r2SCAN run on GaNiCoHf (space group Imm2) (remark: doubtful: the cells may be in different spin or electronic states, so their differences needn't come from the stated change) finished: unit-cell volume = 107.8 Å³, number of atoms in the cell = 8
r2SCAN+rVV10 run on PuTlGeS3 (space group P2_1/m) finished: unit-cell volume (Z = 2) = 313.6 Å³
r2SCAN run on W4Zn3 (space group R-3m) finished: unit-cell volume (hexagonal axes, Z = 3) = 318.4 Å³, volume per atom = 15.16 Å³
PBE+D3 run on Ti5Sr2Ba3O15 (space group C2/m) finished: unit-cell volume = 621.0 Å³, number of formula units Z = 2
PBEsol run on vacancy-ordered double perovskite Cs2TeCl6 finished: unit-cell volume (36 atoms) = 1134 Å³
SOGGA run on PtPd2Tl (space group C2/m) finished: unit-cell volume = 128.2 Å³, number of atoms in the cell = 8, volume per atom = 16.02 Å³
HSE06 run on Al2ScBN4 (space group P2/m) finished: unit-cell volume = 69.47 Å³, number of atoms in the cell = 8
r2SCAN run on Y13Li3O10N6 (space group R3m) finished: unit-cell volume (hexagonal axes, 96 atoms) = 1333 Å³, volume per atom = 13.89 Å³
r2SCAN+U run on ZnPdV2O6 (space group C2/m) finished: unit-cell volume = 931.2 Å³, number of atoms in the cell = 80
PBEsol run on PtIrBaSe6 (space group P312) finished: unit-cell volume = 252.6 Å³, number of atoms in the cell = 9
SevenNet-l3i5 (machine-learned potential) run on PbGe9 (space group Imm2) finished: unit-cell volume = 509.0 Å³, number of atoms in the cell = 20, volume per atom = 25.45 Å³
r2SCAN run on NbZr8Y7N16 (space group P-1) finished: unit-cell volume = 413.8 Å³, number of formula units Z = 1
r2SCAN+D3(BJ) run on V2SnPt2Se10 (space group Cm) finished: unit-cell volume = 656.3 Å³, number of formula units Z = 2
HSE06 run on MoZrO5 (space group C2/c) finished: unit-cell volume (Z = 4) = 488.9 Å³, volume per atom = 17.46 Å³
PBEsol run on anhydrite II (CaSO4) finished: unit-cell volume (Z = 4) = 302.8 Å³
PET-OMAD-S (machine-learned potential) run on GaAl5P3As3 (space group P3m1) finished: unit-cell volume (Z = 1) = 259.1 Å³